Simulation summary

Ti<sub>4</sub>Mo<sub>3</sub>Zn (#47) was studied in r²SCAN, where its nearest neighbours (Ti–Mo) equals 2.61 Å and its nearest neighbours (Ti–Zn) equals 2.76 Å. Within r²SCAN, Y2Ni3Cu (P63/mmc) is found to have a nearest neighbours (Ni–Cu) of 2.51 Å and a nearest neighbours (Y–Ni) of 2.93 Å. Within r2SCAN+rVV10, RbKCo2Se4 (C2) is found to have a nearest neighbours (Co–Se) of 2.30 Å, a nearest neighbours (K–Se) of 3.41 Å and a nearest neighbours (Rb–Se) of 3.45 Å. BaZnOTe (Cmcm) was studied in r2SCAN+rVV10, where its nearest neighbours (Zn–O) equals 1.99 Å, its nearest neighbours (Zn–Te) equals 2.60 Å and its nearest neighbours (Ba–O) equals 2.92 Å. Ba2PdAl4Si3 (P-4m2) was studied in r²SCAN, where its nearest neighbours (Al–Si) equals 2.56 Å, its nearest neighbours (Pd–Al) equals 2.56 Å and its nearest neighbours (Ba–Si) equals 3.45 Å. Within r2SCAN+rVV10, TlBaBr3 (Cmcm) is found to have a nearest neighbours (Ba–Br) of 3.16 Å and a nearest neighbours (Tl–Br) of 3.25 Å. Within r2SCAN+rVV10, NaTlWS<sub>4</sub> (#11) is found to have a nearest neighbours (W–S) of 2.18 Å, a nearest neighbours (Na–S) of 2.92 Å and a nearest neighbours (Tl–S) of 3.21 Å. SrPtCl<sub>6</sub> (#15) was studied in r2SCAN+rVV10, where its nearest neighbours (Pt–Cl) equals 2.33 Å and its nearest neighbours (Sr–Cl) equals 2.97 Å.